Simulation summary

Co<sub>2</sub>Mn<sub>3</sub>Fe(PO<sub>4</sub>)<sub>6</sub> (P1) by r2SCAN+U => magnetization 0.14 T
Mg<sub>4</sub>RhCu (I422) by AM05 (remark: doubtful: it includes the strain energy of another functional's geometry) => heat of formation -0.21 eV/atom
rhodochrosite (MnCO3) (R-3c) by HSEsol => theoretical direct band gap 5.37 eV
Ni<sub>3</sub>Cu<sub>2</sub>Ga (Cmmm), +3% uniaxial strain along [001] by GGA-PBEsol => volume 11.1 A^3/atom
Ru<sub>4</sub>B<sub>5</sub> (P6<sub>3</sub>/mmc) by r²SCAN => net magnetization 0.00 Bohr magnetons per atom
Cu<sub>2</sub>ZnSiSe<sub>2</sub>S<sub>2</sub> (Pc) by r²SCAN => modulus of rigidity 35 GPa, Young's modulus of elasticity 91 GPa
γ-tungsten trioxide, Ga substituting for W (site 1 of 2), 1 in 8 by GGA-PBEsol => cell parameter a 7.621 angstrom, lattice parameter b 7.658 angstrom, c-axis length 10.77 angstrom, mean dopant–neighbour distance over the 6 closest atoms 1.947 angstrom, change in average atomic volume 1.322 %
MgHgSn2As4 (I-4), As vacancy, in the growth that favours it most by r2SCAN+rVV10 with HSE06 band edges (remark: further charges may be stable) => defect formation energy at mid-gap 1.65 eV